Calculations on Y4In2O [P21/m] (+2% biaxial strain in the (001) plane, other dimensions held) with PBEsol yield a D(E) averaged from about 0.4 eV below to about 0.4 eV above EF of 0.696 states/eV per atom, a strain-induced change in total energy of 7.516 meV atom⁻¹ and a mean in-plane stress σ∥ (positive = tensile) of 2.368 GPa.